Calculated properties

Compound & Symmetry & Method & Remark & Net magnetic moment [μB/formula unit] \\
\hline
Mg8V5O16 & P-1 & r²SCAN & - & 0.00 \\
Li3NbO3 & P3 & r²SCAN & - & 0.00 \\
orthorhombic Bi$_2$S$_3$ & - & r2SCAN+rVV10 & - & 0.00 \\
Zr$_4$TaGe$_4$ & P4$_1$ & r²SCAN & - & 0.00 \\
CaLaAl & C2/m & r²SCAN & - & 0.00 \\
Fe$_9$NiPd$_2$ & P4/mmm & GGA-PBEsol & another spin order may be lower & 25.53 \\
LaCrCl$_2$F$_4$ & I4/mmm & RS-DDH & another spin order may be lower & 3.00 \\
Ac2MgVO6 & Pmna & r2SCAN+U & - & 0.00 \\
fluorite CaF$_2$ & - & r²SCAN & - & 0.00 \\
CaMn$_6$O$_{10}$ & C2 & PBE+U & - & 16.00 \\
Rh$_3$IrP$_4$Te$_4$ & R3 & r²SCAN & - & 0.00 \\
Cr$_4$Fe$_5$Ge$_2$ & R$\bar{3}$m & GGA-PBEsol & - & 3.54 \\
HfCo$_2$Ag & P4/mmm & rVV10 & another spin order may be lower & 0.84 \\
CsS$_3$ & P$\bar{1}$ & r²SCAN & - & 0.00 \\
Mo3Sb7 & Im-3m & r²SCAN & - & 0.00 \\
Fe(BC$_4$N$_4$)$_2$·2H$_2$O & I$\bar{4}$2d & r2SCAN+rVV10 & - & 4.0 \\
Na$_2$NiCoO$_4$ & P$\bar{1}$ & r²SCAN & the magnetic order is undecided & 0.00 \\
CoMn$_3$N$_4$ & Pm$\bar{3}$m & r²SCAN & - & 2.71 \\
Pr$_2$Fe$_2$O$_3$Se$_2$ & I4/mmm & LDA (VWN) & other calculations of this phase find no net moment & 10.04 \\
Li$_2$BaSiO$_4$ & P6$_3$cm & HSE & - & 0.00 \\
GaCrO$_3$ & R3c & r²SCAN & - & 3.0 \\
Li$_6$Mg$_2$Si$_3$ & Immm & r²SCAN & - & 0.00 \\
ScTiH$_3$ & P4/nmm & r²SCAN & the magnetic order is undecided & 0.00 \\
spinel CoCr2O4 & Fd-3m & r2SCAN+rVV10 & - & 3.00 \\
Ti$_3$Zn$_2$Cd & Cmmm & r²SCAN & another spin order may be lower & 2.95 \\
Fe2PtPd5 & P4/mmm & GGA-PBEsol & another spin order may be lower & 8.58 \\
Mn$_3$IrSi & P2$_1$3 & r²SCAN & - & 11.88 \\
Pd$_5$RhCo$_{10}$ & C222 & r²SCAN & doubtful; another spin order may be lower & 21.90 \\
Heusler Co$_2$MnGa & Fm$\bar{3}$m & r2SCAN+rVV10 & - & 4.37 \\
MnFeCo$_3$Ni$_2$Pd & C2/m & r²SCAN & another spin order may be lower & 13.94 \\